Computed values

| Compound | Space group | Method | Volume [A^3/atom] |
|---|---|---|---|
| Zr$_{12}$Cu$_5$N$_{18}$ | P$\bar{6}$2m | DFT (PBEsol) | 13.3 |